{"compound": "RhVS4", "space_group": "Cm", "method": "r2SCAN+rVV10", "unit cell volume (Z = 2) [Å³]": 211.3}
{"compound": "tetragonal Ba4F4S4Sn", "space_group": "I-42m", "method": "PBEsol", "unit cell volume (Z = 2) [Å³]": 633.9}